cubic AlCo$_{2}$V (Fm$\bar{3}$m, no. 225) / r2SCAN / bulk modulus B: 206 GPa